First-principles data

Rb2Cu(H2P2O7)2·2H2O [P-1, no. 2] was studied in r2SCAN+U, where its volume of the unit cell (31 atoms) equals 377.3 Å³.